DFT results

crystal	symmetry	case	functional	result
FeSbO4	#65	at T = 300 K	r2SCAN+U	median velocity of phonons carrying heat along the best-conducting direction 3.5 km s⁻¹; median lifetime of phonons carrying heat along the best-conducting direction 11 ps
herzenbergite (SnS)	-	at T = 300 K	r2SCAN+rVV10	median group velocity of heat-carrying phonons along the direction of lowest thermal conductivity 1.2 km s⁻¹; median phonon lifetime (heat-carrying modes, minimum-κ direction) 11 ps
SrCaZnP2	#36	at T = 300 K	r2SCAN	median group velocity of heat-carrying phonons along the direction of lowest thermal conductivity 1.8 km s⁻¹; median phonon lifetime (heat-carrying modes, minimum-κ direction) 11 ps